DFT results

Li2AgNpCl8 (P-1, triclinic) was studied in r²SCAN+rVV10, where its electron effective mass at 11° from the c axis equals 1.1 m_0, its m_e* at 12° from the (010) plane normal equals 8.0 m_0 and its effective electron mass at 10° to the a direction equals 16 m_0.
Within r²SCAN, CsCaPdF6 (Imma, orthorhombic) is found to have an electron effective mass along c of 2.8 m_0, an electron m* (∥ a) of 4.8 m_0 and an electron m* (∥ b) of 9.1 m_0.
Na4GeO4 (P-1, triclinic) was studied in r²SCAN, where its electron effective mass along an axis tilted 27 degrees from [11−1] equals 0.44 m_0 and its m_e* perpendicular to that axis equals 0.43 m_0.
NaLi2AsBr6 (R3, rhombohedral) was studied in r²SCAN+rVV10, where its m_e* in the ab plane equals 5.5 m_0 and its electron effective mass along c equals 2.5 m_0.
C5H2S4 (P2_12_12_1, orthorhombic) was studied in r²SCAN+rVV10, where its electron m* (∥ b) equals 0.61 m_0, its electron m* (∥ a) equals 2.9 m_0 and its electron effective mass along c equals 9.7 m_0.
Hg3UTe2Br6 (C2/m, monoclinic) was studied in r²SCAN+U, where its electron effective mass along an axis tilted 6 degrees from [10−1] equals 8.5 m_0, its electron m* (∥ b) equals 8.8 m_0 and its effective electron mass at 25° to the ab-plane normal equals 34 m_0.
La3N2Cl3 (Cmcm) was studied in r²SCAN+rVV10, where its electron m* (∥ a) equals 0.56 m_0, its electron m* (∥ b) equals 1.5 m_0 and its electron effective mass along c equals 2.5 m_0.
Within r²SCAN+rVV10, TlH4Cl (C2/m, monoclinic) is found to have an electron m* (∥ b) of 0.53 m_0, an electron effective mass at 3° from the c axis of 0.62 m_0 and an effective mass of conduction electrons along a direction inclined 3° to the reciprocal lattice vector a* of 0.82 m_0.
Within r²SCAN+rVV10, LiUI6 (P-31m, trigonal) is found to have a m_e* in the ab plane of 7.3 m_0 and an electron effective mass along c of 4.3 m_0.
Within r²SCAN+rVV10, ThS2Cl2 (C2/m) is found to have an electron effective mass along an axis tilted 3 degrees from [10−1] of 0.73 m_0, an electron effective mass along an axis tilted 5 degrees from [101] of 1.9 m_0 and an electron m* (∥ b) of 2.7 m_0.
BaCd2S3 (Cmc2_1, orthorhombic) was studied in r²SCAN+rVV10, where its electron effective mass along c equals 0.28 m_0, its electron m* (∥ b) equals 0.28 m_0 and its electron m* (∥ a) equals 0.30 m_0.
Within r²SCAN, K2LiGaAs2 (Cmce, orthorhombic) is found to have an electron m* (∥ a) of 0.17 m_0, an electron m* (∥ b) of 0.20 m_0 and an electron effective mass along c of 0.20 m_0.